Simulation summary

Crystal, Symmetry, Functional, Result
ZnMg5SSe5, No. 146, hybrid DFT (HSE06), "volume of the unit cell (hexagonal axes, Z = 3) 904.0 Å³"
Cs2MnS2, Ibam, DFT-PBEsol, volume of the unit cell (20 atoms) 633.8 Å³; volume per atom 31.69 Å³
wulfenite (PbMoO4), I41/a, PET-OMAD-S (machine-learned potential), volume of the unit cell 353.5 Å³; number of atoms in the cell 24; volume per atom 14.73 Å³
AgNiIn2Bi2, F222, mBEEF, volume of the unit cell (24 atoms) 533.2 Å³
As2Sb2Se3Te3, P-1, PBE+D3(BJ), volume of the unit cell 269.5 Å³; number of atoms in the cell 10
LiKTe, No. 129, r²SCAN+D3(BJ), volume of the unit cell (Z = 2) 175.1 Å³; volume per atom 29.18 Å³
PbNi2Tb, No. 225, DFT (r2SCAN), volume of the unit cell 278.7 Å³; number of formula units Z 4
ZrHfSe6, No. 2, HSE06+D3, volume of the unit cell 383.6 Å³; number of formula units Z 2
perovskite VYO3, No. 62, hybrid DFT (HSE06), volume of the unit cell 223.8 Å³; number of formula units Z 4
manganese metavanadate (MnV2O6), No. 139, r²SCAN+U, volume of the unit cell 1027 Å³; number of formula units Z 4; volume per atom 28.54 Å³
Au2BeSiTe4, No. 121, DFT (r2SCAN), volume of the unit cell (Z = 2) 443.9 Å³; volume per atom 27.75 Å³
Be3OsB2, No. 160, DFT (r2SCAN), "volume of the unit cell (hexagonal axes, 18 atoms) 142.7 Å³"
Ni2Cu3, No. 164, DFT-PBEsol, volume of the unit cell (Z = 1) 61.39 Å³
Nb4Ca3O14, No. 166, DFT (r2SCAN), "volume of the unit cell (hexagonal axes, 63 atoms) 858.1 Å³; volume per atom 13.62 Å³"
TiZn2Sr2N4, No. 41, DFT (r2SCAN), volume of the unit cell 511.2 Å³; number of atoms in the cell 36
SrN2, I4/mmm, DFT (r2SCAN), volume of the unit cell 91.28 Å³; number of atoms in the cell 6
post-spinel V2CaO4, -, DFT (r2SCAN), volume of the unit cell 294.0 Å³; number of formula units Z 4
Y2BiPS2, P-4m2, hybrid DFT (HSE06), volume of the unit cell 131.8 Å³; number of formula units Z 1; volume per atom 21.97 Å³
Cd3Zn2SeTe4, R3m, DFT (r2SCAN), volume of the unit cell (hexagonal axes) 936.9 Å³; number of formula units Z 3
CdHgSe2, No. 156, MACE-MPA-0 (machine-learned potential), volume of the unit cell 368.5 Å³; number of formula units Z 3; volume per atom 30.71 Å³
bismuth oxytelluride (Bi2O2Te), No. 139, DFT-PBEsol, volume of the unit cell 198.7 Å³; number of formula units Z 2; volume per atom 19.87 Å³
rocksalt europium selenide, -, r²SCAN0, volume of the unit cell (8 atoms) 240.2 Å³
CuAgRbBr4, No. 119, MACE-MPA-0 (machine-learned potential), volume of the unit cell 501.8 Å³; number of formula units Z 2
Hf3MgC4, No. 221, MACE-MPA-0 (machine-learned potential), volume of the unit cell 99.90 Å³; number of formula units Z 1